monoclinic MgZn3O2S2 (C2, #5)
functional: MACE-MPA-0 (machine-learned potential)
unit cell volume: 256.8 Å³
number of formula units Z: 2